Simulation summary

compound; space group; functional; ΔH_mix relative to LaSAt (R-3m) and LaSeAt (R-3m) [meV/atom]
La2SeSAt2; Cm; SCAN+rVV10; 12.10